Computed values

C$_{10}$H$_{12}$BrNO$_{3}$ (space group P2$_{1}$); r2SCAN+rVV10; ∂E$_{g}$/∂p -152 meV/GPa; theoretical hydrostatic deformation potential of the gap (dE_g/dlnV) 1.75 eV; theoretical change in the smallest direct energy gap per unit volumetric strain 1.88 eV; bulk modulus B 11.5 GPa
Na$_{2}$SrGeS$_{4}$ (space group R3c); r²SCAN; ∂E$_{g}$/∂p 40.6 meV/GPa; theoretical hydrostatic deformation potential of the gap (dE_g/dlnV) -1.31 eV; theoretical change in the smallest direct energy gap per unit volumetric strain -1.31 eV; bulk modulus B 32.2 GPa
Y$_{2}$CrO$_{5}$ (space group Pnma); r2SCAN+U; ∂E$_{g}$/∂p 7.6 meV/GPa; theoretical hydrostatic deformation potential of the gap (dE_g/dlnV) -1.08 eV; theoretical change in the smallest direct energy gap per unit volumetric strain -1.07 eV; log-log slope of magnetic moment versus volume 0.25; bulk modulus B 142 GPa
NaP$_{15}$ (space group P-1); r2SCAN+rVV10; ∂E$_{g}$/∂p -138 meV/GPa; theoretical hydrostatic deformation potential of the gap (dE_g/dlnV) 2.67 eV; theoretical change in the smallest direct energy gap per unit volumetric strain 2.03 eV; bulk modulus B 19.4 GPa
MgHgCd$_{2}$Se$_{4}$ (space group I-42m); r2SCAN+rVV10; ∂E$_{g}$/∂p 48.9 meV/GPa; theoretical hydrostatic deformation potential of the gap (dE_g/dlnV) -2.58 eV; theoretical change in the smallest direct energy gap per unit volumetric strain -2.58 eV; bulk modulus B 52.7 GPa
NaLiS (space group P4/nmm); r²SCAN; ∂E$_{g}$/∂p 140 meV/GPa; theoretical hydrostatic deformation potential of the gap (dE_g/dlnV) -5.34 eV; theoretical change in the smallest direct energy gap per unit volumetric strain -5.34 eV; bulk modulus B 38.1 GPa
Zn$_{3}$ScGaO$_{6}$ (space group R3m); r²SCAN; ∂E$_{g}$/∂p 17.0 meV/GPa; theoretical hydrostatic deformation potential of the gap (dE_g/dlnV) -2.91 eV; theoretical change in the smallest direct energy gap per unit volumetric strain -2.92 eV; bulk modulus B 171 GPa
Cs2TlPaS4 (space group P2/m, No. 10); r2SCAN+rVV10; ∂E$_{g}$/∂p -106 meV/GPa; theoretical hydrostatic deformation potential of the gap (dE_g/dlnV) 3.51 eV; theoretical change in the smallest direct energy gap per unit volumetric strain 3.01 eV; bulk modulus B 33.2 GPa
Bi$_{2}$NiPdO$_{6}$ (space group P2$_{1}$/c); r2SCAN+U; ∂E$_{g}$/∂p -8.1 meV/GPa; theoretical hydrostatic deformation potential of the gap (dE_g/dlnV) 0.88 eV; theoretical change in the smallest direct energy gap per unit volumetric strain 1.19 eV; log-log slope of magnetic moment versus volume 0.11; bulk modulus B 109 GPa
SrFe$_{2}$(PO$_{4}$)$_{2}$ (space group P2$_{1}$/c); r2SCAN+U; ∂E$_{g}$/∂p -18.2 meV/GPa; theoretical hydrostatic deformation potential of the gap (dE_g/dlnV) 1.50 eV; theoretical change in the smallest direct energy gap per unit volumetric strain 1.46 eV; log-log slope of magnetic moment versus volume 0.02; bulk modulus B 82.3 GPa
Ag$_{6}$Zn$_{3}$F$_{14}$ (space group P3); r²SCAN; ∂E$_{g}$/∂p -1.9 meV/GPa; theoretical hydrostatic deformation potential of the gap (dE_g/dlnV) 0.12 eV; theoretical change in the smallest direct energy gap per unit volumetric strain -0.21 eV; log-log slope of magnetic moment versus volume 0.28; bulk modulus B 63.5 GPa
AuTeO$_{4}$ (space group C2/m); r²SCAN; ∂E$_{g}$/∂p 39.3 meV/GPa; theoretical hydrostatic deformation potential of the gap (dE_g/dlnV) -4.12 eV; theoretical change in the smallest direct energy gap per unit volumetric strain -3.95 eV; bulk modulus B 105 GPa
Ba3(AsO4)2 (space group R-3m); r²SCAN; ∂E$_{g}$/∂p 68.0 meV/GPa; theoretical hydrostatic deformation potential of the gap (dE_g/dlnV) -5.25 eV; theoretical change in the smallest direct energy gap per unit volumetric strain -4.77 eV; bulk modulus B 77.2 GPa
La$_{3}$Ti$_{2}$TaO$_{11}$ (space group Pmc2$_{1}$); r²SCAN; ∂E$_{g}$/∂p -14.5 meV/GPa; theoretical hydrostatic deformation potential of the gap (dE_g/dlnV) 1.91 eV; theoretical change in the smallest direct energy gap per unit volumetric strain 4.26 eV; bulk modulus B 132 GPa
LaInTe$_{2}$ (space group R-3m); r2SCAN+rVV10; ∂E$_{g}$/∂p -216 meV/GPa; theoretical hydrostatic deformation potential of the gap (dE_g/dlnV) 6.55 eV; theoretical change in the smallest direct energy gap per unit volumetric strain 3.95 eV; bulk modulus B 30.3 GPa
YVF$_{7}$ (space group P2$_{1}$/c); r2SCAN+U; ∂E$_{g}$/∂p -18.1 meV/GPa; theoretical hydrostatic deformation potential of the gap (dE_g/dlnV) 0.95 eV; theoretical change in the smallest direct energy gap per unit volumetric strain 1.06 eV; log-log slope of magnetic moment versus volume 0.17; bulk modulus B 52.3 GPa